In4CuPd in P4/mmm, no. 123 by r²SCAN => volume of the conventional unit cell 127.6 Å³, number of atoms in the cell 6
Bi4SSe5 in C2/m, no. 12 by HSE => volume of the conventional unit cell (20 atoms) 616.7 Å³, volume per atom 30.83 Å³
AlGa3TeSe3 in P3m1, no. 156 by r2SCAN+D4 => volume of the conventional unit cell (8 atoms) 209.4 Å³
LaCoPdSi2 in I-4m2 by PET-OMat-S (machine-learned potential) => volume of the conventional unit cell 173.6 Å³, number of atoms in the cell 10, volume per atom 17.36 Å³
Ru2SrH6 in Fd-3m, no. 227 by HSE => volume of the conventional unit cell 640.8 Å³, number of formula units Z 8, volume per atom 8.900 Å³
Fe2Li5O8 in P2, no. 3 by r2SCAN+U => volume of the conventional unit cell 134.2 Å³, number of formula units Z 1, volume per atom 8.950 Å³
GaW2Zr4B10 in P-6m2, no. 187 by r²SCAN => volume of the conventional unit cell 181.1 Å³, number of atoms in the cell 17
β′-MoO3 in P21/c, no. 14 by r2SCAN+U => volume of the conventional unit cell 427.8 Å³, number of formula units Z 8
NiSr3O4 in Pm-3m, no. 221 by AM05+U (remark: not the ground state) => volume of the conventional unit cell (8 atoms) 123.0 Å³
AlOs2Np in Fm-3m, no. 225 by r²SCAN => volume of the conventional unit cell 266.6 Å³, number of formula units Z 4
CoLa2Ba in P-3m1, no. 164 by HISS => volume of the conventional unit cell 151.1 Å³, number of formula units Z 1, volume per atom 37.78 Å³
Cu3Sn in I4/mmm by PET-MAD-S 1.6 (machine-learned potential) => volume of the conventional unit cell (8 atoms) 112.7 Å³
CdMgO2 in P4/mmm, no. 123 by AM05 => volume of the conventional unit cell 46.88 Å³, number of atoms in the cell 4
Sr2SbI in R-3m, no. 166 by r2SCAN+rVV10 => volume of the conventional unit cell (hexagonal axes, Z = 3) 473.0 Å³
Cd2OS in P3m1, no. 156 by r2SCANh => volume of the conventional unit cell (4 atoms) 81.52 Å³, volume per atom 20.38 Å³
Ga3B2As5 in R3m by PET-OMat-S (machine-learned potential) => volume of the conventional unit cell (hexagonal axes, Z = 3) 590.0 Å³, volume per atom 19.67 Å³